Computed values

According to r2SCAN+U, ZnNiF<sub>6</sub> (zinc nickel fluoride) (space group R-3) has a conventional cell volume (hexagonal axes) of 265.2 Å³ and a number of atoms in the cell of 24. According to r2SCAN meta-GGA, Sc<sub>5</sub>Si<sub>6</sub> (scandium silicide) (space group Cmmm) has a conventional cell volume (Z = 2) of 390.7 Å³.